| Compound | Space group | Theory | Sulfur K-edge XANES linear dichroic signal [Mb] | E_CBM − E_peak for the first S K-edge XANES peak (BSE) [eV] |
|---|---|---|---|---|
| SOF2 | P212121 | BSE on r2SCAN | 1.58 | 6.9 |